Formula, Space group, Method, Result
MnRhZn6, P-6m2, r2SCAN+SOC, orbital contribution to the Rh magnetic moment with spins oriented along the c axis -0.004 μB; orbital contribution to the Rh magnetic moment with spins oriented along the a axis 0.005 μB
tetragonal Cu2CrTe4, P-42m, r2SCAN+SOC, orbital contribution to the Cr magnetic moment with spins oriented along the c axis -0.025 μB; orbital contribution to the Cr magnetic moment with spins oriented along the a axis -0.016 μB
rhombohedral CaBi2FeO6, R3, r2SCAN+SOC, orbital magnetic moment of iron with spins along [1 0.42 0.70] 0.012 μB; orbital magnetic moment of iron with spins along [−0.16 1 0.04] 0.013 μB
cubic La12Co6Te, Im-3, r2SCAN+SOC, orbital contribution to the La magnetic moment with spins oriented along the a axis -0.004 μB; orbital contribution to the Co magnetic moment with spins oriented along the a axis 0.037 μB; orbital contribution to the La magnetic moment with spins oriented along the c axis -0.002 μB; orbital contribution to the Co magnetic moment with spins oriented along the c axis 0.041 μB
orthorhombic TaFeNiRu, Pmmm, r2SCAN+SOC, orbital contribution to the Ru magnetic moment with spins oriented along the c axis 0.014 μB
monoclinic KBaRhO3, C2/m, r2SCAN+SOC, orbital magnetic moment of rhodium with spins along [0 1 0.01] 0.152 μB
orthorhombic V3Ni2Ir3, Immm, r2SCAN+SOC, orbital contribution to the Ni magnetic moment with spins oriented along the a axis 0.004 μB; orbital moment μ_L of Ni for b-axis magnetisation 0.000 μB
MnSnVF6, P-31c, r2SCAN+SOC, orbital contribution to the V magnetic moment with spins oriented along the c axis -0.028 μB; orbital moment μ_L of V with magnetisation parallel to [1 −1 0] -0.027 μB
VNi3Pt, Cm, r2SCAN+SOC, orbital moment μ_L of V for b-axis magnetisation -0.005 μB; orbital moment μ_L of Pt for b-axis magnetisation 0.031 μB
V2CrNiIr2Al2, P-4m2, r2SCAN+SOC, orbital contribution to the Cr magnetic moment with spins oriented along the c axis 0.029 μB; orbital contribution to the Cr magnetic moment with spins oriented along the a axis 0.009 μB
tetragonal Mn2FeNi, P4mm, r2SCAN+SOC, orbital contribution to the Ni magnetic moment with spins oriented along the c axis 0.051 μB; orbital contribution to the Ni magnetic moment with spins oriented along the a axis 0.045 μB
trigonal TaV2Se4S2, P3m1, r2SCAN+SOC, orbital contribution to the Ta magnetic moment with spins oriented along the c axis 0.004 μB
cubic Fr2NaGdI6, Fm-3m, r2SCAN+SOC, orbital contribution to the Gd magnetic moment with spins oriented along the a axis 0.023 μB
hexagonal Y6CrTe2, P-62m, r2SCAN+SOC, orbital contribution to the Cr magnetic moment with spins oriented along the a axis -0.029 μB
Cs4VS4, P42/nmc, r2SCAN+SOC, orbital contribution to the V magnetic moment with spins oriented along the c axis -0.005 μB; orbital contribution to the V magnetic moment with spins oriented along the a axis -0.023 μB
cubic NbFe4Sn, F-43m, r2SCAN+SOC, orbital contribution to the Nb magnetic moment with spins oriented along the a axis -0.022 μB; orbital contribution to the Fe magnetic moment with spins oriented along the a axis 0.048 μB
hexagonal Ta2Mn3Ge, P63/mmc, r2SCAN+SOC, orbital contribution to the Ta magnetic moment with spins oriented along the a axis -0.013 μB
La4CoCu3, P4/mmm, r2SCAN+SOC, orbital contribution to the Co magnetic moment with spins oriented along the c axis 0.062 μB; orbital contribution to the Co magnetic moment with spins oriented along the a axis 0.062 μB
CoIr2Pd, R-3m, r2SCAN+SOC, orbital contribution to the Co magnetic moment with spins oriented along the c axis 0.111 μB
tetragonal Fe2CoNiN, P4/mmm, r2SCAN+SOC, orbital contribution to the N magnetic moment with spins oriented along the a axis 0.002 μB
cubic MnRuRhGa, F-43m, r2SCAN+SOC, orbital moment μ_L of Rh with magnetisation parallel to [1 −1 1] -0.004 μB
monoclinic CoMn2Se4, C2/m, r2SCAN+SOC, orbital moment μ_L of Co for b-axis magnetisation 0.051 μB
monoclinic Ni2RhCu2, C2/m, r2SCAN+SOC, orbital moment μ_L of Ni for b-axis magnetisation 0.048 μB
tetragonal LaCo2Ga2, I4/mmm, r2SCAN+SOC, orbital contribution to the Co magnetic moment with spins oriented along the c axis 0.065 μB; orbital contribution to the Co magnetic moment with spins oriented along the a axis 0.077 μB